Compound, Symmetry, Theory, Optical permittivity ε_opt, RI, Optical birefringence, R (below Eg), Clamped-ion polarisability [Å³ per formula unit]
Gd3B2O6F3, "C2/c, monoclinic", HSE06, 3.12, 1.77, 0.051, 0.077, 16.0